First-principles data

[DFT-r2SCAN] Nb₂Sr₆O₁₁ in P1: 4d orbital population per Nb atom (occupied states) = 2.6, DOS-weighted average of E − E_VBM over occupied Nb 4d states = -3.15 eV, 2p orbital population per O atom (occupied states) = 5.1, DOS-weighted average of E − E_VBM over occupied O 2p states = -1.62 eV
[DFT-r2SCAN] Er₂(C₂O₄)(HPO₃)₂·4H₂O in P1̄: 5d orbital population per Er atom (occupied states) = 1.1, DOS-weighted average of E − E_VBM over occupied Er 5d states = -3.43 eV, 1s orbital population per H atom (occupied states) = 0.5, DOS-weighted average of E − E_VBM over occupied H 1s states = -5.44 eV, 2p orbital population per C atom (occupied states) = 1.9, DOS-weighted average of E − E_VBM over occupied C 2p states = -6.14 eV